Computed values

Within DFT-r2SCAN, the (100) surface of cubic Ta2Lu2O7 (Fd-3m, no. 227) (5 O termination above O and, on the other side, O termination above Lu2Ta2) is found to have an average tensile surface stress (τ_11 + τ_22)/2 of -0.7 N/m.